{"formula": "Sr11Ru4O24", "sg": "I4_1/a, no. 88", "xc": "r2SCAN meta-GGA", "enthalpy of formation [eV per atom]": -2.26}
{"formula": "Rb4HgSb2", "sg": "R-3m, no. 166", "xc": "r2SCAN meta-GGA", "enthalpy of formation [eV per atom]": -0.57}
{"formula": "RbScSSe", "sg": "R3m, no. 160", "xc": "SCAN+rVV10", "enthalpy of formation [eV per atom]": -1.94}
{"formula": "Cs2PdRh2S4", "sg": "Fmmm, no. 69", "xc": "r²SCAN+rVV10", "enthalpy of formation [eV per atom]": -0.84}
{"formula": "Ga4Sb3As7", "sg": "R3, no. 146", "xc": "r2SCAN meta-GGA", "enthalpy of formation [eV per atom]": -0.09}
{"formula": "SrAg2Al", "sg": "Cmcm, no. 63", "xc": "WC", "remark": "doubtful: it includes the strain energy of another functional's geometry", "enthalpy of formation [eV per atom]": -0.25}
{"formula": "YCo2Sn2", "sg": "P2_1/m, no. 11", "xc": "r2SCAN meta-GGA", "enthalpy of formation [eV per atom]": -0.20}
{"formula": "Ni3Al3Si", "sg": "R-3m, no. 166", "xc": "optB86b-vdW", "remark": "doubtful: it includes the strain energy of another functional's geometry", "enthalpy of formation [eV per atom]": -0.50}
{"formula": "(CoxIr1−x)2Al9 (x = 0.25)", "sg": "P2_1/c, no. 14", "case": "random substitutional alloy", "xc": "r2SCAN meta-GGA", "enthalpy of formation [eV per atom]": -0.48}
{"formula": "Y5HfSb6", "sg": "C2/m", "xc": "r²SCAN+rVV10", "enthalpy of formation [eV per atom]": -1.25}
{"formula": "In2Al5P4Sb3", "sg": "Cm", "xc": "DFT (PBEsol)", "enthalpy of formation [eV per atom]": -0.26}
{"formula": "Mg3Rh2", "sg": "I4/mmm, no. 139", "xc": "r2SCAN meta-GGA", "enthalpy of formation [eV per atom]": -0.45}